Crystal	Symmetry	Theory	Result
Cs2AgBiBr6	Fm-3m	DFT (LDA)	unit cell volume (Z = 4) 1333 Å³
orthorhombic B6 Pt3 Ti8	Cmmm	DFT (r2SCAN)	unit cell volume (34 atoms) 408.7 Å³
CoHfSnO6	Pna21	r²SCAN+U+rVV10	unit cell volume (Z = 4) 385.6 Å³; volume per atom 10.71 Å³
trigonal Cd2 Li2 O9 W2	P-3c1	DFT (r2SCAN)	unit cell volume (Z = 2) 354.0 Å³
CoF2	P42/mnm	MS2	unit cell volume (6 atoms) 69.96 Å³
TiVO4	Cm	r²SCAN+rVV10	unit cell volume 133.7 Å³; number of atoms in the cell 12; volume per atom 11.14 Å³
tetragonal Cl5 Rb2 Se1 V1	I4mm	vdW-DF3-opt1	unit cell volume 461.0 Å³; number of atoms in the cell 18
orthorhombic As1 Ba1 Ge1 Rh2	Fmm2	hybrid DFT (HSE06)	unit cell volume (20 atoms) 427.2 Å³; volume per atom 21.36 Å³